First-principles data

crystal, space group, theory, mean Sc Bader volume [Å3], mean Mn Bader volume [Å3], mean Ga Bader volume [Å3]
Sc3Mn2Ga9, Immm, r2SCAN, 12.2, 14.1, 18.6